Computed values

the RPA on the volume (on r²SCAN's orbitals) run on Fe₂NiB (No. 82) finished: equilibrium volume V0 within the random phase approximation (RPA) = 9.91 Å^3/atom
the RPA on the volume (on r²SCAN's orbitals) run on Fe4AlGe (C2/m) finished: equilibrium volume V0 within the random phase approximation (RPA) = 12.60 Å^3/atom